Computed values

HSEsol, of the electrons alone, at long wavelengths gives BaYTiN3 in C2/c, No. 15 a birefringence magnitude of 0.153 and a refractive index (RI) of 2.675.

r2SCANh, of the electrons alone, at long wavelengths predicts that HfSnO4 in P2/c, No. 13 has a birefringence magnitude of 0.055 and a refractive index (RI) of 2.011.

r2SCAN, of the electrons alone, at long wavelengths predicts that NaInSe2 in R-3m, No. 166 has a birefringence magnitude of 0.395 and a refractive index (RI) of 2.546.

r2SCANh, of the electrons alone, at long wavelengths predicts that SrGa2O4 in P21/c has a birefringence magnitude of 0.036 and a refractive index (RI) of 1.749.